First-principles data

formula, space group, functional, result
scheelite-type yttrium orthovanadate, -, TM, volume of the conventional unit cell (24 atoms) 283.9 Å³
W4Se5STe2, P1, r²SCAN+D3(BJ), volume of the conventional unit cell (12 atoms) 258.8 Å³
Pd6Au5In, Immm, PET-OMat-S (machine-learned potential), volume of the conventional unit cell 402.4 Å³; number of atoms in the cell 24
Ru2HfGe2, I4/mmm, HSE, volume of the conventional unit cell (10 atoms) 163.2 Å³; volume per atom 16.32 Å³
β-cobalt, -, revTPSS, volume of the conventional unit cell 41.88 Å³; number of atoms in the cell 4; volume per atom 10.47 Å³
CdLaO2Br, I4mm, MACE-MPA-0 (machine-learned potential), volume of the conventional unit cell (Z = 2) 216.2 Å³; volume per atom 21.62 Å³
AlGaAsSb, C2/m, PW91, volume of the conventional unit cell 174.9 Å³; number of atoms in the cell 8
zircon-type lanthanum vanadate, -, HSE, volume of the conventional unit cell (24 atoms) 362.9 Å³
Sc3YC3, P2221, r²SCAN+rVV10, volume of the conventional unit cell 405.2 Å³; number of formula units Z 4
Cs2Se3, Cmc21, r²SCAN, volume of the conventional unit cell 782.9 Å³; number of atoms in the cell 20
BeBaSiO2F4, P21/m, r²SCAN, volume of the conventional unit cell 1032 Å³; number of formula units Z 8
FeTi3N, Cmcm, r²SCAN, volume of the conventional unit cell 250.8 Å³; number of formula units Z 4; volume per atom 12.54 Å³
ZnRu2W, P4/mmm, r²SCAN-L, volume of the conventional unit cell (Z = 1) 57.48 Å³; volume per atom 14.37 Å³
In7Te10, R32, MACE-MPA-0 (machine-learned potential), "volume of the conventional unit cell (hexagonal axes, 102 atoms) 4032 Å³; volume per atom 39.53 Å³"
PdRb2F2Br2, Pmm2, GGA-PBEsol, volume of the conventional unit cell (7 atoms) 189.5 Å³
CdZn3Sb8O16, C2, r²SCAN+rVV10, volume of the conventional unit cell 878.1 Å³; number of atoms in the cell 56; volume per atom 15.68 Å³